DFT results

According to PET-OMAD-S (machine-learned potential), Au in Cmcm (remark: doubtful) has a unit cell volume of 67.83 Å³ and a number of atoms in the cell of 4.

According to r²SCAN+U, VP2O7 in P-1 has a cell volume V (Z = 2) of 278.0 Å³ and a volume per atom of 13.90 Å³.

At the PBEsol level, Hg3S2Se in Cmc21 shows a conventional cell volume (Z = 4) of 635.3 Å³ and a volume per atom of 26.47 Å³.

According to PET-MAD-S 1.6 (machine-learned potential), ZnPbPSb in Pmm2 has a unit cell volume (Z = 1) of 113.0 Å³ and a volume per atom of 28.26 Å³.